{"formula": "Pb2CuInO3S", "sg": "P4/nmm, tetragonal", "xc": "MACE-MPA-0 (machine-learned potential)", "remark": "doubtful: it relaxed to a cell whose proportions differ from the given one's by over 8%", "conventional cell volume (Z = 2) [Å³]": 281.3, "volume per atom [Å³]": 17.58}
{"formula": "InAlB2SbP3", "sg": "Pmm2, orthorhombic", "xc": "r2SCAN+SOC", "conventional cell volume [Å³]": 148.6, "number of atoms in the cell": 8}
{"formula": "TaNbAsP", "sg": "Imm2", "xc": "PBEsol", "conventional cell volume [Å³]": 130.3, "number of atoms in the cell": 8, "volume per atom [Å³]": 16.29}
{"formula": "aluminium chloride", "sg": "C2/m, monoclinic", "xc": "r2SCAN+D4", "conventional cell volume [Å³]": 357.9, "number of atoms in the cell": 16}
{"formula": "Li3Sc5S8", "sg": "R-3m", "xc": "r2SCAN", "conventional cell volume (hexagonal axes) [Å³]": 845.8, "number of atoms in the cell": 48}
{"formula": "wurtzite ZnSe", "sg": "P63mc", "xc": "r2SCAN", "conventional cell volume (4 atoms) [Å³]": 91.04}
{"formula": "MoAlB MAB phase", "sg": "Cmcm", "xc": "r2SCAN", "conventional cell volume (Z = 4) [Å³]": 138.6}
{"formula": "RbNbSBr4", "sg": "C2, monoclinic", "xc": "HSE06+D3", "conventional cell volume (14 atoms) [Å³]": 416.1, "volume per atom [Å³]": 29.72}
{"formula": "spinel Y2CdS4", "sg": "Fd-3m, cubic", "xc": "MACE-MPA-0 (machine-learned potential)", "conventional cell volume [Å³]": 1456, "number of atoms in the cell": 56}
{"formula": "Sn3PbSSe2Te", "sg": "Pmmm, orthorhombic", "xc": "PET-OMat-S (machine-learned potential)", "conventional cell volume (8 atoms) [Å³]": 230.6}
{"formula": "Ho5Pt3", "sg": "P4/ncc, tetragonal", "xc": "PBEsol", "conventional cell volume (Z = 4) [Å³]": 739.5}
{"formula": "ordered Mg0.25Hg0.75Te", "sg": "P-43m, cubic", "xc": "r2SCAN", "conventional cell volume (8 atoms) [Å³]": 280.4}
{"formula": "Ti2Co12P7", "sg": "P-6, hexagonal", "xc": "SevenNet-0 (machine-learned potential)", "conventional cell volume (21 atoms) [Å³]": 237.2}
{"formula": "In2Zr2Se3S3", "sg": "Pm, monoclinic", "xc": "PBEsol", "conventional cell volume [Å³]": 231.0, "number of formula units Z": 1, "volume per atom [Å³]": 23.10}
{"formula": "α-lithium nitride", "xc": "PET-MAD-S 1.6 (machine-learned potential)", "conventional cell volume [Å³]": 43.58, "number of atoms in the cell": 4}
{"formula": "Ga3AlSb2As2", "sg": "Fmm2", "xc": "r2SCANh", "conventional cell volume (32 atoms) [Å³]": 819.9}
{"formula": "Zr2Ni2Pd", "sg": "P4/mbm, tetragonal", "xc": "r2SCAN", "conventional cell volume [Å³]": 158.9, "number of formula units Z": 2}
{"formula": "CuCNO", "sg": "P63mc", "xc": "r2SCAN+D3(BJ)", "conventional cell volume (8 atoms) [Å³]": 94.82}
{"formula": "AgSbS2", "sg": "R3m", "xc": "PET-OMat-S (machine-learned potential)", "conventional cell volume (hexagonal axes) [Å³]": 290.2, "number of atoms in the cell": 12}
{"formula": "IrCu3Al8", "sg": "C222, orthorhombic", "xc": "PBE", "conventional cell volume [Å³]": 365.6, "number of atoms in the cell": 24}
{"formula": "ordered Ta0.5Nb0.5N", "sg": "P-6, hexagonal", "xc": "PBE", "conventional cell volume [Å³]": 138.2, "number of atoms in the cell": 12}
{"formula": "W2Re2S3Se5", "sg": "P3m1, trigonal", "xc": "PBE+D3(BJ)", "conventional cell volume [Å³]": 222.5, "number of atoms in the cell": 12}
{"formula": "SrBaTi2O6", "sg": "P4/mmm, tetragonal", "xc": "PBEsol", "conventional cell volume [Å³]": 121.5, "number of formula units Z": 1, "volume per atom [Å³]": 12.15}
{"formula": "Zn5STe4", "sg": "I-4, tetragonal", "xc": "HSE06", "conventional cell volume [Å³]": 539.0, "number of formula units Z": 2, "volume per atom [Å³]": 26.95}
{"formula": "lanthanum tantalate", "sg": "P2/c, monoclinic", "xc": "PET-OMat-S (machine-learned potential)", "conventional cell volume (12 atoms) [Å³]": 168.6}
{"formula": "SiBrCl", "sg": "P21/m", "xc": "r2SCAN+D4", "conventional cell volume (6 atoms) [Å³]": 181.5, "volume per atom [Å³]": 30.25}
{"formula": "HfZr2Ru3Ge2Si", "sg": "Amm2, orthorhombic", "xc": "HISS", "conventional cell volume [Å³]": 284.8, "number of atoms in the cell": 18, "volume per atom [Å³]": 15.82}
{"formula": "CuGe2Sn3O6", "sg": "P4mm", "xc": "rev-vdW-DF2", "conventional cell volume [Å³]": 193.6, "number of atoms in the cell": 12}
{"formula": "InAsO3", "sg": "R3m, rhombohedral", "xc": "MACE-MPA-0 (machine-learned potential)", "conventional cell volume (hexagonal axes) [Å³]": 241.5, "number of formula units Z": 3, "volume per atom [Å³]": 16.10}
{"formula": "SnSi7", "sg": "R3", "xc": "CHGNet 0.3.0 (machine-learned potential)", "conventional cell volume (hexagonal axes, 24 atoms) [Å³]": 487.9}
{"formula": "Sc5Zr5N4", "sg": "P-3m1, trigonal", "xc": "r2SCAN", "conventional cell volume (14 atoms) [Å³]": 233.0}
{"formula": "BaW4O12", "sg": "Im-3m", "xc": "r2SCAN+U", "conventional cell volume [Å³]": 462.1, "number of atoms in the cell": 34}